r2SCAN+rVV10 gives a Zn (10-10) contact to 1L-WSi2N4 a vacuum level with the sheet relative to that without it of -0.326 eV.